Simulation summary

1. Tl3TaSeS3 (R3m): r²SCAN+rVV10 hole mass (in the ab plane) 0.71 m_e, hole mass (along c) 1.4 m_e
2. Rb<sub>2</sub>Ag<sub>2</sub>CaBr<sub>6</sub> (C2/m): r²SCAN+rVV10 hole mass (along b) 0.72 m_e, hole mass (at 18° from a) 1.3 m_e, hole mass (at 18° from the normal to the ab plane) 8.2 m_e
3. ordered Cs<sub>0.4</sub>Li<sub>0.6</sub>Br (C2/m): r²SCAN+rVV10 hole mass (along c) 0.82 m_e, hole mass (normal to the bc plane) 5.3 m_e, hole mass (along b) 5.6 m_e
4. Ca3WO6 (P21/c): r2SCAN meta-GGA hole mass (at 7° from the normal to the ab plane) 3.0 m_e, hole mass (along b) 8.6 m_e, hole mass (at 7° from a) 12 m_e
5. SrPbMnCl<sub>6</sub> (P-31c): r²SCAN+U+rVV10 hole mass (in the ab plane) 2.3 m_e, hole mass (along c) 15 m_e
6. C8H21O4PS (P-1): r²SCAN+rVV10 hole mass (at 17° from [110]) 31 m_e
7. Pr<sub>3</sub>IrO<sub>7</sub> (Cmcm): r2SCAN meta-GGA hole mass (along c) 3.0 m_e, hole mass (along a) 6.9 m_e, hole mass (along b) 10 m_e
8. RbHgIrCl6 (P312): r²SCAN+rVV10 hole mass (in the ab plane) 5.6 m_e, hole mass (along c) 8.5 m_e
9. Ni(NH<sub>3</sub>)<sub>4</sub>(SCN)<sub>2</sub> (C2/m): r²SCAN+rVV10 hole mass (at 20° from [10−1]) 8.7 m_e, hole mass (along b) 17 m_e
10. Tl<sub>3</sub>B<sub>3</sub>S<sub>10</sub> (P-1): r2SCAN meta-GGA hole mass (at 3° from [1−10]) 1.5 m_e, hole mass (at 9° from [111]) 2.4 m_e, hole mass (at 15° from [11−1]) 3.9 m_e
11. Au2SCl2 (P-1): r²SCAN+rVV10 hole mass (at 34° from [1−11]) 0.35 m_e, hole mass (at 4° from [110]) 0.77 m_e, hole mass (at 19° from the normal to the ab plane) 3.6 m_e
12. Cs2Pd3USe6 (Fmmm): r²SCAN+rVV10 hole mass (along b) 2.1 m_e, hole mass (along c) 2.8 m_e, hole mass (along a) 3.2 m_e
13. Zr<sub>2</sub>TiPt<sub>4</sub>Sb<sub>4</sub> (I-42m): r2SCAN meta-GGA hole mass (in the ab plane) 0.33 m_e
14. C<sub>5</sub>H<sub>10</sub>Cl<sub>4</sub>N<sub>3</sub>O<sub>2</sub>P<sub>3</sub> (P-1): r²SCAN+rVV10 hole mass (at 11° from a) 6.3 m_e, hole mass (at 8° from [01−1]) 14 m_e, hole mass (at 12° from [011]) 34 m_e
15. KGaBr6 (P1): r²SCAN+rVV10 hole mass (at 16° from the normal to the bc plane) 4.8 m_e, hole mass (at 22° from [011]) 7.6 m_e, hole mass (at 21° from the normal to the ab plane) 12 m_e
16. RbF<sub>4</sub> (P1): r2SCAN meta-GGA hole mass (at 8° from [1−10]) 8.6 m_e, hole mass (at 24° from [110]) 43 m_e